Computed values

| Formula | Space group | Method | Result |
|---|---|---|---|
| B1 C1 Ta4 | #127 | hybrid DFT (HSE06) | unit cell volume (Z = 4) 317.0 Å³ |
| B2 Ir5 Mn1 Sc2 | #127 | DFT (r2SCAN) | unit cell volume 268.2 Å³; number of atoms in the cell 20 |
| Te1 V3 | #223 | MS-PBEl | cell volume 116.9 Å³; number of atoms in the cell 8; volume per atom 14.62 Å³ |
| Ge2 Hf2 Ta1 | #127 | DFT (r2SCAN) | unit-cell volume 178.6 Å³; number of formula units Z 2 |
| InSeBr (indium selenide bromide) | #186 | HSE06+D3 | unit cell volume 173.7 Å³; number of formula units Z 2 |
| Ho1 In1 | #221 | DFT (r2SCAN) | unit cell volume (Z = 1) 51.50 Å³ |
| Al3 Hg1 La1 | #107 | PET-MAD-S 1.6 (machine-learned potential) | unit cell volume (Z = 2) 216.1 Å³ |
| Br1 H3 Yb2 | #164 | DFT (r2SCAN) | cell volume V 83.49 Å³; number of formula units Z 1; volume per atom 13.92 Å³ |
| double perovskite Ba2ScTaO6 | #225 | r²SCAN+rVV10 | unit cell volume (Z = 4) 553.6 Å³; volume per atom 13.84 Å³ |
| At2 Fr2 O1 Rb2 | #139 | r²SCAN+rVV10 | volume of the unit cell (Z = 2) 627.2 Å³; volume per atom 44.80 Å³ |
| C2 Cd1 Hf3 | #194 | PET-MAD-S 1.6 (machine-learned potential) | cell volume (Z = 2) 189.1 Å³; volume per atom 15.76 Å³ |
| Cd2 Ge1 Se2 Sn2 Te3 | #160 | r²SCANh | conventional cell volume (hexagonal axes) 914.7 Å³; number of formula units Z 3; volume per atom 30.49 Å³ |
| Ba1 Mg1 O6 Ti1 Zr1 | #216 | MACE-MPA-0 (machine-learned potential) | unit cell volume (Z = 4) 536.5 Å³ |
| Ga2Al3As3Sb2 | I-4m2 | hybrid DFT (HSE06) | cell volume V 506.8 Å³; number of atoms in the cell 20 |
| Au1 O6 Sb1 Zn2 | #14 | r²SCAN+rVV10 | cell volume V (Z = 2) 233.8 Å³ |
| Mn4 O8 Rb1 | #12 | DFT (r2SCAN) | volume of the unit cell 281.8 Å³; number of atoms in the cell 26 |
| Au2 Ba2 Zn1 | #12 | DFT (PBEsol) | conventional cell volume 573.2 Å³; number of atoms in the cell 20 |
| Ag1 O2 Tl1 | #166 | DFT (r2SCAN) | volume of the unit cell (hexagonal axes, Z = 3) 195.2 Å³ |
| PtIn4 | P4/nbm | DFT (PBEsol) | volume of the conventional unit cell 231.8 Å³; number of atoms in the cell 10; volume per atom 23.18 Å³ |
| B8 Cu1 Ho2 O16 | #55 | r²SCAN+U | volume of the conventional unit cell (Z = 2) 525.4 Å³ |
| Bi1 Cu1 Sr1 | #194 | r²SCAN+rVV10 | unit cell volume 162.9 Å³; number of formula units Z 2 |
| CaBe(CO3)2 | C2 | hybrid DFT (HSE06) | conventional cell volume (Z = 2) 276.0 Å³ |
| scheelite lutetium orthovanadate | - | SevenNet-0 (machine-learned potential) | volume of the conventional unit cell 278.0 Å³; number of formula units Z 4 |
| Co3Ag3Sb2 | P4mm | MACE-MPA-0 (machine-learned potential) | conventional cell volume 132.2 Å³; number of formula units Z 1 |